BaSrAlSbO6 (F-43m)
functional: r2SCAN meta-GGA
volume of the unit cell: 488.4 Å³
number of formula units Z: 4

antiperovskite Ca3PbO
functional: r2SCAN meta-GGA
cell volume V (5 atoms): 113.2 Å³

ZrSi5N8 (I-4)
functional: PET-MAD-S 1.6 (machine-learned potential)
cell volume (Z = 2): 294.1 Å³
volume per atom: 10.50 Å³

Sc6BiAs2Se3 (C2/m)
functional: r2SCAN meta-GGA
unit-cell volume: 516.5 Å³
number of formula units Z: 2
volume per atom: 21.52 Å³

MgZrH4 (R-3m)
functional: r2SCAN meta-GGA
unit cell volume (hexagonal axes): 159.1 Å³
number of atoms in the cell: 18

Ti6Co16Ge7 (Fm-3m)
functional: DFT (PBE)
unit cell volume (116 atoms): 1445 Å³

B1-MoN (Fm-3m)
functional: GAM
unit-cell volume: 81.88 Å³
number of atoms in the cell: 8

nickel trifluoride (Pm-3m)
functional: SevenNet-l3i5 (machine-learned potential)
unit cell volume: 56.01 Å³
number of formula units Z: 1
volume per atom: 14.00 Å³

Sr6HfO8 (Fm-3m)
functional: r2SCAN+rVV10
cell volume: 1029 Å³
number of formula units Z: 4

Ti6O (P-31m)
functional: r2SCAN meta-GGA
unit-cell volume: 106.6 Å³
number of formula units Z: 1
volume per atom: 15.23 Å³

NiAs-type manganese(II) selenide
functional: DFT-LDA
volume of the conventional unit cell (Z = 2): 69.19 Å³

Li3Ga (Fm-3m)
functional: DFT-LDA
unit cell volume (16 atoms): 238.3 Å³

Zr5Sn2S12 (P-3m1)
functional: DFT (PBE)
unit cell volume: 533.1 Å³
number of atoms in the cell: 19
volume per atom: 28.06 Å³

Sb2SeS3 (Cm)
functional: HSE06+D3(BJ)
cell volume (12 atoms): 287.1 Å³

In3Te2 (P4/nmm)
functional: r2SCAN+rVV10
volume of the unit cell: 292.0 Å³
number of formula units Z: 2

Sc2InGa2N5 (R-3m)
functional: DFT (PBEsol)
unit cell volume (hexagonal axes, 30 atoms): 323.5 Å³

Hf3Zr2NbN6 (P3m1)
functional: DFT (PBEsol)
cell volume (12 atoms): 136.3 Å³

CsPd4Se2Cl4 (I-42m)
functional: r2SCAN meta-GGA
cell volume V (Z = 2): 581.7 Å³

LaIr4Si2 (P4_2/mnm)
functional: r2SCAN meta-GGA
volume of the conventional unit cell (14 atoms): 227.8 Å³
volume per atom: 16.27 Å³

CuAsTe (Pnma)
functional: r2SCAN+rVV10
volume of the unit cell (12 atoms): 291.8 Å³

B2 CoTi
functional: r2SCAN meta-GGA
conventional cell volume: 26.65 Å³
number of atoms in the cell: 2

HfPtZn (Cmcm)
functional: PET-MAD-S 1.6 (machine-learned potential)
unit cell volume (Z = 4): 204.7 Å³

K3Tm2YSe6 (C2/m)
functional: r2SCAN+rVV10
volume of the conventional unit cell: 670.3 Å³
number of atoms in the cell: 24

hexagonal close-packed zinc
functional: MACE-MPA-0 (machine-learned potential)
unit cell volume: 30.38 Å³
number of atoms in the cell: 2